Calculated properties

Q: What does DFT (PBEsol) give for CuAg3Hg2Si2S8 (P1)?
A: The volume of the unit cell is 334.4 Å³ and the number of formula units Z is 1.

Q: What does r2SCAN meta-GGA give for CaY7Si3O16(AsO4) (P1)?
A: The unit cell volume is 439.4 Å³, the number of atoms in the cell is 32 and the volume per atom is 13.73 Å³.